Simulation summary

crystal; symmetry; case; theory; result
Ta2Mn; I4/mmm; -; HSE06 hybrid DFT; calculated band gap 0.0 eV
Sn4InSe5; Immm; -; r2SCAN+rVV10; "interband ε2 (3 eV) 17; interband ε2 (5 eV) 4.7"
AlPd8V2; C2/m; -; r2SCAN meta-GGA; resistivity times mean free path along worst axis 24.7 ×10⁻¹⁶ Ω m²
AlZr2Mg; P4/mmm; -; r2SCAN meta-GGA; "quadrupole coupling size (Zr) 3.33 MHz; highest NQR line (Zr) 0.999 MHz; field gradient Vzz (Al) -2.75 ×10²¹ V/m²; field gradient's asymmetry (Al) 0.00; quadrupole coupling size (Al) 9.76 MHz; highest NQR line (Al) 2.93 MHz"
Zn5Ir6Ti; Immm; -; r2SCAN meta-GGA; "plasma frequency 4.99 eV; rms Fermi velocity 6.16 ×10⁵ m/s; resistivity times mean free path 13.1 ×10⁻¹⁶ Ω m²; lowest plasma frequency 4.21 eV; highest plasma frequency 5.47 eV; resistivity times mean free path along best axis 11.6 ×10⁻¹⁶ Ω m²"
Ga12BaO19; P63mc; temperature: 600 K; r2SCAN meta-GGA; "lattice thermal conductivity 2.1 W/(m K); isotopically pure lattice thermal conductivity 2.1 W/(m K); lattice thermal conductivity in 100 nm grains 1.9 W/(m K); lattice thermal diffusivity 0.58 mm²/s; isochoric heat capacity 3.63 MJ/(m³ K); heat capacity weighted anharmonic linewidth percent of frequency 4.8"
La9ScSn2; P4/mmm; Ga substituting for Sn, 1 in 4; r2SCAN meta-GGA; density of states within about 0.4 eV of the Fermi level 1.264 states/eV per atom
BeZn3S4; R3m; -; r2SCAN+rVV10; "shear modulus 39 GPa; Young's modulus 102 GPa"
PdLi3F6; R-3; -; r2SCAN meta-GGA; "electron mass (in the ab plane) 12 m_e; electron mass (along c) 11 m_e"
CdMg2SeS2; Cmc21; -; r2SCAN+rVV10; "mean Bader basin volume (Mg) 6.4 Å³; mean Bader basin volume (Cd) 20.8 Å³; mean Bader basin volume (Se) 38.6 Å³; mean Bader basin volume (S) 37.0 Å³"
LaPtGe2Al; I4mm; -; DFT (PBEsol); volume 20 Å³ per atom
NiLaAs2; Cmcm; -; r2SCAN meta-GGA; "absorption of a small sphere in water (400 to 700 nm) 15 μm²/μm³; absorption of a small sphere in water (700 to 1350 nm) 6.3 μm²/μm³"